Computed values

Calculations on La2ScIn (I4/mmm) with DFT-r2SCAN yield an average partial charge on lanthanum by Bader partitioning of 0.59 e, an average partial charge on scandium by Bader partitioning of 0.60 e and an average partial charge on indium by Bader partitioning of -1.78 e.
Calculations on Hf6RuSb2 (P-62m) with DFT-r2SCAN yield a N(EF) with SOC of 0.64 per eV per atom.
With PET-MAD-S 1.6 (machine-learned potential), we obtain for La2GaAl2Sn (P-6m2) (P-6m2 configuration, 25% heteroatomic pairs) a cell volume per atom of 25.6 Å³/atom.
With r²SCAN+rVV10, we obtain for amorphous In61Al39 oxide (remark: a learned potential made the glass) a harmonic cV at 100 K of 0.178 J g⁻¹ K⁻¹, a harmonic cV at 150 K of 0.268 J g⁻¹ K⁻¹, a harmonic cV at 200 K of 0.342 J g⁻¹ K⁻¹, a harmonic cV at 250 K of 0.398 J g⁻¹ K⁻¹, a harmonic cV at 300 K of 0.440 J g⁻¹ K⁻¹ and a harmonic cV at 400 K of 0.494 J g⁻¹ K⁻¹.
With PBEsol+DMFT at 600 K with a fixed double counting, we obtain for Co8Si (I4/mmm) (double counting: fixed, bands: pbesol, kelvin: 600) a share of the density of states projected onto magnetic ions at the poorer gap edge in dynamical mean-field theory (0 if there is no gap or a wide band sets it) of 0.00 % and a mean long-time local moment on cobalt in dynamical mean-field theory of 0.64 Bohr magnetons.
With DFT-r2SCAN, we obtain for CaLa2SnC (P4/mmm) a 11 component of the elastic stiffness tensor in Voigt notation of 124 GPa, a 12 component of the elastic stiffness tensor in Voigt notation of 30.6 GPa, a 13 component of the elastic stiffness tensor in Voigt notation of 29.2 GPa, a 33 component of the elastic stiffness tensor in Voigt notation of 120 GPa, a 44 component of the elastic stiffness tensor in Voigt notation of 47.2 GPa and a 66 component of the elastic stiffness tensor in Voigt notation of 40.0 GPa.
Calculations on Mg5NiO6 (C2/m) with r²SCAN+U yield an effective mass mn* for electrons 2° away from the a axis of 24 mₑ and a conduction-band effective mass along b of 27 mₑ.
With DFT-r2SCAN, we obtain for NbVMo2 (Fm-3m) an interband part of Im ε(ω) at a photon energy of 3 eV of 20 and an interband part of Im ε(ω) at a photon energy of 5 eV of 16.